With DFT-PBEsol, we obtain for RuTcZrSc (space group #216) a V/N of 17 A^3/atom.

Calculations on Hg3ZnAs2Br2 (space group Pc) with DFT-r2SCAN yield a V/N of 33 A^3/atom.

Calculations on Ag2MoTe4 (space group P-42m) with rev-vdW-DF2 yield a V/N of 32 A^3/atom.

Calculations on Au2NiAg3In2 (space group C222) with DFT-r2SCAN yield a V/N of 17 A^3/atom.

Calculations on Al3CuPt4 (space group #10) with DFT-HSE06 yield a V/N of 14 A^3/atom.

With r2SCAN+rVV10, we obtain for ordered Sr0.25Ca0.75SnO3 (space group #6) a V/N of 13 A^3/atom.

Calculations on Al2Mg3Co6Si (space group #71) with SevenNet-l3i5 (machine-learned potential) yield a V/N of 12 A^3/atom.

Calculations on CuNiMo (space group #187) with DFT-r2SCAN yield a V/N of 12 A^3/atom.